Simulation summary

Task: estimate the r²SCAN result for PdNb<sub>4</sub> (space group #12).
Answer: EFG V<sub>zz</sub> (Pd) -3.71 ×10²¹ V/m², asymmetry parameter η of the Pd EFG tensor 0.47, Pd quadrupolar coupling constant C<sub>Q</sub> (absolute value) 59.1 MHz and maximum palladium nuclear quadrupole resonance (NQR) frequency 17.1 MHz

Q: What does r²SCAN give for Al<sub>2</sub>Ag<sub>2</sub>GeS<sub>6</sub> (space group #12)?
A: The EFG V<sub>zz</sub> (Ge) is -2.04 ×10²¹ V/m², the asymmetry parameter η of the Ge EFG tensor is 0.03, the Ge quadrupolar coupling constant C<sub>Q</sub> (absolute value) is 9.69 MHz and the maximum germanium nuclear quadrupole resonance (NQR) frequency is 1.61 MHz.

Q: What does r²SCAN give for Al<sub>5</sub>NiCo<sub>4</sub> (space group #123)?
A: The EFG V<sub>zz</sub> (Ni) is -0.38 ×10²¹ V/m², the asymmetry parameter η of the Ni EFG tensor is 0.19, the Ni quadrupolar coupling constant C<sub>Q</sub> (absolute value) is 1.50 MHz and the maximum nickel nuclear quadrupole resonance (NQR) frequency is 0.753 MHz.

Q: What does r²SCAN give for Al<sub>2</sub>Sc<sub>6</sub>CO (space group #225)?
A: The EFG V<sub>zz</sub> (Sc) is -6.13 ×10²¹ V/m², the asymmetry parameter η of the Sc EFG tensor is 0.00, the Sc quadrupolar coupling constant C<sub>Q</sub> (absolute value) is 32.6 MHz, the maximum scandium nuclear quadrupole resonance (NQR) frequency is 6.99 MHz, the EFG V<sub>zz</sub> (Al) is 0.00 ×10²¹ V/m² and the EFG V<sub>zz</sub> (C) is 0.00 ×10²¹ V/m².

Q: What does r²SCAN give for Y3Pt3In2Sn (space group Amm2)?
A: The EFG V<sub>zz</sub> (In) is -5.59 ×10²¹ V/m², the asymmetry parameter η of the In EFG tensor is 0.33, the In quadrupolar coupling constant C<sub>Q</sub> (absolute value) is 104 MHz, the maximum indium nuclear quadrupole resonance (NQR) frequency is 17.2 MHz, the EFG V<sub>zz</sub> (Sn) is -8.27 ×10²¹ V/m² and the asymmetry parameter η of the Sn EFG tensor is 0.30.

Task: estimate the r²SCAN result for In<sub>3</sub>IrCa<sub>3</sub>Ge<sub>2</sub> (space group #189).
Answer: EFG V<sub>zz</sub> (Ca) 0.75 ×10²¹ V/m², asymmetry parameter η of the Ca EFG tensor 0.18, Ca quadrupolar coupling constant C<sub>Q</sub> (absolute value) 0.735 MHz, maximum calcium nuclear quadrupole resonance (NQR) frequency 0.157 MHz, EFG V<sub>zz</sub> (In) -9.95 ×10²¹ V/m² and asymmetry parameter η of the In EFG tensor 0.49

Q: What does r²SCAN give for Al<sub>4</sub>Ni<sub>5</sub>Zr (space group #123)?
A: The EFG V<sub>zz</sub> (Zr) is -9.10 ×10²¹ V/m², the asymmetry parameter η of the Zr EFG tensor is 0.00, the Zr quadrupolar coupling constant C<sub>Q</sub> (absolute value) is 38.7 MHz and the maximum zirconium nuclear quadrupole resonance (NQR) frequency is 11.6 MHz.

Q: What does r²SCAN give for AuPtYLa (space group #38)?
A: The EFG V<sub>zz</sub> (La) is -4.02 ×10²¹ V/m², the La quadrupolar coupling constant C<sub>Q</sub> (absolute value) is 20.0 MHz, the maximum lanthanum nuclear quadrupole resonance (NQR) frequency is 4.16 MHz, the EFG V<sub>zz</sub> (Y) is 2.89 ×10²¹ V/m² and the asymmetry parameter η of the Y EFG tensor is 0.17.

Task: estimate the r²SCAN result for ordered Mg<sub>0.2</sub>Cd<sub>0.8</sub>O (space group #87).
Answer: EFG V<sub>zz</sub> (Mg) 1.40 ×10²¹ V/m², asymmetry parameter η of the Mg EFG tensor 0.00, Mg quadrupolar coupling constant C<sub>Q</sub> (absolute value) 6.72 MHz, maximum magnesium nuclear quadrupole resonance (NQR) frequency 2.02 MHz, EFG V<sub>zz</sub> (Cd) 5.82 ×10²¹ V/m² and asymmetry parameter η of the Cd EFG tensor 0.37

Task: estimate the r²SCAN result for Pt<sub>7</sub>Ca<sub>10</sub>Si<sub>3</sub> (space group #193).
Answer: EFG V<sub>zz</sub> (Si) -2.11 ×10²¹ V/m² and asymmetry parameter η of the Si EFG tensor 0.46

Q: What does r2SCAN+rVV10 give for TaAgRb<sub>2</sub>S<sub>4</sub> (space group #70)?
A: The EFG V<sub>zz</sub> (Ta) is -4.66 ×10²¹ V/m², the asymmetry parameter η of the Ta EFG tensor is 0.03, the Ta quadrupolar coupling constant C<sub>Q</sub> (absolute value) is 358 MHz, the maximum tantalum nuclear quadrupole resonance (NQR) frequency is 76.6 MHz, the EFG V<sub>zz</sub> (S) is 4.95 ×10²¹ V/m² and the asymmetry parameter η of the S EFG tensor is 0.26.

Q: What does r²SCAN give for ScMoO4Cl (space group C2/m)?
A: The EFG V<sub>zz</sub> (Sc) is -1.95 ×10²¹ V/m², the asymmetry parameter η of the Sc EFG tensor is 0.28, the Sc quadrupolar coupling constant C<sub>Q</sub> (absolute value) is 10.4 MHz, the maximum scandium nuclear quadrupole resonance (NQR) frequency is 2.21 MHz, the EFG V<sub>zz</sub> (Mo) is 1.37 ×10²¹ V/m² and the asymmetry parameter η of the Mo EFG tensor is 0.61.

Task: estimate the r2SCAN+rVV10 result for Cd<sub>2</sub>SrCs<sub>3</sub>Cl<sub>9</sub> (space group #164).
Answer: EFG V<sub>zz</sub> (Sr) -0.76 ×10²¹ V/m², asymmetry parameter η of the Sr EFG tensor 0.00, Sr quadrupolar coupling constant C<sub>Q</sub> (absolute value) 5.59 MHz, maximum strontium nuclear quadrupole resonance (NQR) frequency 0.932 MHz, EFG V<sub>zz</sub> (Cd) 0.24 ×10²¹ V/m² and asymmetry parameter η of the Cd EFG tensor 0.00

Task: estimate the r²SCAN result for Ga<sub>5</sub>Ru<sub>6</sub>Zr (space group #65).
Answer: EFG V<sub>zz</sub> (Zr) -0.50 ×10²¹ V/m², asymmetry parameter η of the Zr EFG tensor 0.44, Zr quadrupolar coupling constant C<sub>Q</sub> (absolute value) 2.14 MHz and maximum zirconium nuclear quadrupole resonance (NQR) frequency 0.621 MHz

Q: What does r²SCAN give for Rh<sub>3</sub>Co (space group #187)?
A: The EFG V<sub>zz</sub> (Co) is -0.85 ×10²¹ V/m², the asymmetry parameter η of the Co EFG tensor is 0.00, the Co quadrupolar coupling constant C<sub>Q</sub> (absolute value) is 8.61 MHz and the maximum cobalt nuclear quadrupole resonance (NQR) frequency is 1.85 MHz.

Task: estimate the r2SCAN+U result for FeLi<sub>6</sub>Br<sub>6</sub>Cl<sub>2</sub> (space group #139).
Answer: EFG V<sub>zz</sub> (Fe) 20.3 ×10²¹ V/m², asymmetry parameter η of the Fe EFG tensor 0.04, EFG V<sub>zz</sub> (Cl) -0.117 ×10²¹ V/m², asymmetry parameter η of the Cl EFG tensor 0.17, Cl quadrupolar coupling constant C<sub>Q</sub> (absolute value) 0.231 MHz and maximum chlorine nuclear quadrupole resonance (NQR) frequency 0.116 MHz